Computed values

Task: estimate the DFT-PBEsol result for Sc₅HfAu₄ intermetallic [P4/mmm].
Answer: unit-cell volume (Z = 1) 195.6 Å³

Task: estimate the r2SCAN+rVV10 result for HgAu₂SiTeS₃ [Cm].
Answer: unit-cell volume (Z = 2) 382.6 Å³

Task: estimate the r2SCAN+rVV10 result for AgCdAlTe₃ (silver cadmium aluminum telluride) [Cm].
Answer: unit-cell volume (Z = 2) 380.5 Å³

Task: estimate the DFT-PBE result for CrNi₂S₄ (chromium nickel sulfide) [Fd3̄m].
Answer: unit-cell volume 866.4 Å³ and number of atoms in the cell 56

Task: estimate the DFT-PBEsol result for Ba₂CaPb₃O₉ (barium calcium lead oxide) [P3̄m1].
Answer: unit-cell volume 231.0 Å³ and number of atoms in the cell 15

Task: estimate the r2SCAN+rVV10 result for GeSe (germanium(II) selenide) [R3m].
Answer: unit-cell volume (hexagonal axes) 438.3 Å³ and number of formula units Z 9

Q: What does DFT-PBE give for Mg₂CdO₃ (magnesium cadmium oxide) [I4/mmm]?
A: The unit-cell volume (Z = 2) is 136.5 Å³ and the volume per atom is 11.37 Å³.

Q: What does DFT-PBEsol give for CdY₃N (cadmium yttrium nitride) [Pm3̄m]?
A: The unit-cell volume (Z = 1) is 108.4 Å³.

Q: What does hybrid DFT (HSE06) give for CsLaW2O8 [C2/c]?
A: The unit-cell volume is 711.8 Å³, the number of formula units Z is 4 and the volume per atom is 14.83 Å³.

Q: What does DFT (r2SCAN) give for PrHgTl intermetallic [P6₃/mmc]?
A: The unit-cell volume (Z = 2) is 163.9 Å³.

Q: What does DFT-PBEsol give for rock-salt strontium monotelluride [Fm3̄m]?
A: The unit-cell volume is 288.3 Å³, the number of formula units Z is 4 and the volume per atom is 36.04 Å³.

Q: What does hybrid DFT (HSE06) give for Ba₃Hf₂TiP₆ (barium hafnium titanium phosphide) [C2/m]?
A: The unit-cell volume (Z = 2) is 572.6 Å³ and the volume per atom is 23.86 Å³.

Task: estimate the PET-MAD-S 1.6 (machine-learned potential) result for In₃AlTe₄ (indium aluminum telluride) [Cmcm].
Answer: unit-cell volume 1056 Å³ and number of formula units Z 4

Task: estimate the DFT (r2SCAN) result for MgTiRuIr [Imm2].
Answer: unit-cell volume 116.2 Å³ and number of formula units Z 2

Task: estimate the DFT (r2SCAN) result for YMgGe (yttrium magnesium germanide) [P6̄2m].
Answer: unit-cell volume 198.3 Å³, number of formula units Z 3 and volume per atom 22.03 Å³

Q: What does MS2 give for MnSi (manganese silicide) [Pm3̄m]?
A: The unit-cell volume is 21.13 Å³, the number of atoms in the cell is 2 and the volume per atom is 10.56 Å³.

Task: estimate the DFT (r2SCAN) result for LiLa₂RuO₆ (lithium lanthanum ruthenium oxide) [C2/m] (remark: not the ground state).
Answer: unit-cell volume 241.9 Å³ and number of formula units Z 2

Task: estimate the DFT-PBEsol result for LiGaS₂ (lithium gallium disulfide) [P3̄m1].
Answer: unit-cell volume 65.09 Å³ and number of atoms in the cell 4

Task: estimate the r2SCAN+rVV10 result for MoSeBr₃ [C2/m].
Answer: unit-cell volume 527.8 Å³, number of atoms in the cell 20 and volume per atom 26.39 Å³

Task: estimate the DFT-PBEsol result for Cd2Hg2SeTe3 [Fmm2].
Answer: unit-cell volume 1052 Å³, number of formula units Z 4 and volume per atom 32.89 Å³

Q: What does DFT-PBEsol give for defect chalcopyrite mercury gallium sulfide?
A: The unit-cell volume is 310.6 Å³ and the number of formula units Z is 2.

Q: What does r2SCAN+rVV10 give for HfNiAs₂ (hafnium nickel arsenide) [C2/m]?
A: The unit-cell volume (Z = 4) is 280.6 Å³ and the volume per atom is 17.54 Å³.

Q: What does PET-OMAD-S (machine-learned potential) give for Au₆Sn₂Bi₃Sb (gold tin bismuth antimonide) [Amm2]?
A: The unit-cell volume (Z = 2) is 572.6 Å³.

Task: estimate the r2SCAN+rVV10 result for Ba3Zn2P4 [C2/m].
Answer: unit-cell volume 459.4 Å³, number of formula units Z 2 and volume per atom 25.52 Å³